First-principles data

pentacene (P-1, #2) by SevenNet-0+D3(BJ) (machine-learned potential) -> cell volume V 636.3 Å³, number of atoms in the cell 72
MgGeNBi (P3m1) by PBEsol -> cell volume V 85.92 Å³, number of atoms in the cell 4, volume per atom 21.48 Å³
FeRh2Sn (I4/mmm) by PBEsol (remark: not the ground state) -> cell volume V 116.8 Å³, number of formula units Z 2
Ge2SSe3 (P3m1, #156) by PBE+D3(BJ) -> cell volume V 129.4 Å³, number of atoms in the cell 6